Simulation summary

With r2SCAN, we obtain for K2ZnPu3O12 in P-1 a unit-cell volume of 311.0 Å³, a number of formula units Z of 1 and a volume per atom of 17.28 Å³.